Compound; Space group; Method; Result
Mg3CdSe4; Pm-3m; r²SCAN+rVV10; "unit cell volume 168.2 Å³; number of formula units Z 1"
BCaRu; P-6m2; r2SCAN meta-GGA; "unit cell volume (Z = 1) 49.26 Å³; volume per atom 16.42 Å³"